Computed values

## GdFeON (space group Pca21)
r2SCAN meta-GGA results
V_zz(Gd): -15.5 ×10²¹ V/m²
(V_xx − V_yy)/V_zz at the Gd site: 0.53
magnitude of C_Q(Gd): 475 MHz
highest zero-field quadrupole resonance frequency of the Gd nuclei: 248 MHz
V_zz(Fe): 6.61 ×10²¹ V/m²
(V_xx − V_yy)/V_zz at the Fe site: 0.98

## La2SnO2Se3 (space group Pnma, No. 62)
r2SCAN meta-GGA results
formation energy: -2.3 eV/atom

## (100) Heusler ScNi2Sn surface, top layer 2 Ni, then ScSn
r2SCAN meta-GGA results
E_vac − E_F: 4.4 eV

## Fe2CuAl2 (space group I4/mmm, No. 139), double counting: fixed, bands: pbesol, kelvin: 600
PBEsol+DMFT at 600 K with a fixed double counting, paramagnetic results
DMFT gap in the paramagnetic phase: 0.0 eV
mass renormalisation factor within DMFT: 3.34
Sommerfeld constant per formula unit calculated within DMFT: 87.5 mJ/(mol K²)
largest PM-state long-lived site magnetic moment along one axis calculated with DMFT: 1.42 μB
largest DMFT instantaneous local moment m_inst along the spin quantisation axis: 2.13 μB

## NiAs-type BaO, biaxially strained by -3% in the (11-20) plane
DFT-LDA results
lowest zone-center optical phonon frequency (negative if imaginary): 94.38 cm-1

## Ge5SeS4 (space group C2/m), electrons
HSE06 + SOC results
Seebeck coefficient α for a doping density of 1e+18/cm³ at 900 K: 55 uV/K
Seebeck coefficient α for a doping density of 1e+19/cm³ at 900 K: -73 uV/K
Seebeck coefficient α for a doping density of 1e+20/cm³ at 900 K: -203 uV/K
Seebeck coefficient α for a doping density of 1e+21/cm³ at 900 K: -89 uV/K

## Fm-3m Ba2MgWO6(110) covered by Pnma LaInO3(100)
r2SCAN+rVV10 with HSE06 band edges results
VBO (film − the substrate): -0.0358 eV
CBO (film − the substrate): 0.0250 eV

## orthorhombic perovskite ScAlO3
r2SCAN meta-GGA results
vibrational free energy at 50 K: 81 meV per atom
vibrational free energy at 100 K: 80 meV per atom
vibrational free energy at 200 K: 76 meV per atom
vibrational free energy at 298 K: 65 meV per atom
vibrational free energy at 600 K: 0.0 meV per atom
vibrational free energy at 1000 K: -141 meV per atom

## Ni3Ga (space group I4/mmm, No. 139)
r2SCAN meta-GGA results
Ni 3d PDOS at E_F (states/eV/Ni atom): 1.65
Ga 4s PDOS at E_F (states/eV/Ga atom): 0.041
Ga 4p PDOS at E_F (states/eV/Ga atom): 0.22

## O2F2 (space group C2, No. 5)
PBE0 results
formation energy: 0.1 eV/atom

## TiNb2C2 (space group C2/c, No. 15)
r2SCAN meta-GGA results
shear elastic modulus: 100 GPa
Young's modulus E: 258 GPa

## BaCeCrN4 (space group P21/m)
r2SCAN shifted to the HSE06 gap results
calculated absorption threshold measured from the band-gap energy: 0.06 eV
photon energy hν at the 10 per micron onset of direct absorption: 2.45 eV
direct absorption coefficient at 589 nm: 0.00 per μm
ideal solar conversion efficiency of a 0.5 micron thick PV cell without phonon-assisted absorption: 14.5 %

## Sr3Ir2As4 (space group C2/m, No. 12)
r2SCAN meta-GGA results
B_0: 50 GPa

## Y3Pd3Cu2 (space group Cmcm, No. 63)
r2SCAN meta-GGA results
shortest Pd–Cu bond length: 2.51 angstrom
shortest Y–Pd bond length: 2.87 angstrom
shortest Y–Cu bond length: 2.91 angstrom

## La3MnWO6S3 (space group P63/m, No. 176)
r2SCAN meta-GGA results
remark: has imaginary modes
wavenumber of the most imaginary phonon mode: -132 cm-1

## Er2Ge2O7 (space group P41212, No. 92), substitutional Sm on the Er site, in the growth limit that most favours this defect
r2SCAN with HSE06 band edges results
formation energy with the Fermi level at midgap: 0.12 eV

## RbPbBiO3 (space group P21/m)
r2SCAN shifted to the HSE06 gap results
calculated absorption threshold measured from the band-gap energy: 0.70 eV
photon energy hν at the 10 per micron onset of direct absorption: 3.94 eV
direct absorption coefficient at 589 nm: 0.00 per μm
ideal solar conversion efficiency of a 0.5 micron thick PV cell without phonon-assisted absorption: 2.5 %

## AgCu2SbS4 (space group I-42m)
r2SCAN meta-GGA results
ε″ (interband, 0.5 eV): 4.4
ε″ (interband, 0.75 eV): 5.9
ε″ (interband, 1 eV): 11
ε″ (interband, 1.25 eV): 11
ε″ (interband, 1.5 eV): 5.7
ε″ (interband, 2 eV): 4.9

## monazite-type SrSeO4
DFT (PBE) results
formation energy: -1.7 eV/atom
experimental value: formation enthalpy = -1156 kJ/mol (monoclinic)

## AuBiAs2 (space group C2/m)
r2SCAN meta-GGA results
real relative permittivity (n² − k²) at 633 nm: -4.7
imaginary permittivity ε″ at 633 nm: 19

## F-43m ZnSe(110) covered by F-43m AlP(110)
r2SCAN+rVV10 results
VBO (film − the substrate): -0.22 eV

## Ga3BN4 (space group Cm, No. 8), electrons
HSE06 + SOC results
maximum S²σ/τ at room temperature: 2.2 ×10¹⁰ W/(m K² s)
maximum S²σ/τ at 600 K: 6.0 ×10¹⁰ W/(m K² s)
maximum S²σ/τ at 900 K: 11 ×10¹⁰ W/(m K² s)

## Sr2HgSn (space group Pm-3m, No. 221)
r2SCAN meta-GGA results
ρ: 6.338 g/cm3
mean NN distance: 3.446 angstrom
a-axis lattice constant: 8.033 angstrom

## Rb2Li2PdO4 (space group C2/m, No. 12)
r2SCAN meta-GGA results
average Bader charge of Rb: 0.82 e
average Bader charge of Li: 0.87 e
average Bader charge of Pd: 1.34 e
average Bader charge of O: -1.18 e

## InB4P3Sb2 (space group R3m, No. 160)
r2SCAN meta-GGA results
remark: doubtful: it includes the strain energy of another functional's geometry
formation energy: 0.1 eV/atom

## Rb2AgVS4 (space group Fddd)
B3LYP results
calculated minimum direct energy gap: 2.90 eV

## Zr2Mn5AlB2 (space group P4/mbm, No. 127)
r2SCAN meta-GGA results
Zr 4d PDOS at E_F (states/eV/Zr atom): 0.50
Mn 3d PDOS at E_F (states/eV/Mn atom): 0.69
Al 3p PDOS at E_F (states/eV/Al atom): 0.087
B 2p PDOS at E_F (states/eV/B atom): 0.088

## BSe (space group R-3m)
r2SCAN+D3(BJ) results
remark: without LO-TO splitting
highest-frequency Γ mode without LO–TO splitting: 1044 cm-1

## brownmillerite Sr2In2O5
r2SCAN meta-GGA results
remark: signs depend on the cell's orientation
second-harmonic generation coefficient d31: -2.15 pm/V
second-harmonic generation coefficient d32: -0.55 pm/V
second-harmonic generation coefficient d33: -0.20 pm/V

## NbIr3 (space group P63/mmc, No. 194)
r2SCAN meta-GGA results
elastic modulus c11: 622 GPa
elastic modulus c12: 200 GPa
elastic modulus c13: 181 GPa
elastic modulus c33: 681 GPa
elastic modulus c44: 172 GPa

## TlAlSe2 (space group I4/mcm, No. 140)
r2SCAN+rVV10 results
hydrostatic pressure coefficient of the energy gap: -56.6 meV/GPa
calculated hydrostatic deformation potential of the gap (dE_g/dlnV): 1.94 eV
calculated rate of change of the minimum vertical gap with the natural logarithm of volume: 2.41 eV
bulk modulus B: 34.4 GPa

## Ga2TiO5 (space group P21, No. 4)
r2SCAN meta-GGA results
remark: signs depend on the cell's orientation
Pockels tensor component r22: -1.35 pm/V
Pockels tensor component r43: -1.03 pm/V
Pockels tensor component r52: -0.97 pm/V
Pockels tensor component r61: -0.94 pm/V
Pockels tensor component r41: 0.31 pm/V
Pockels tensor component r12: -0.20 pm/V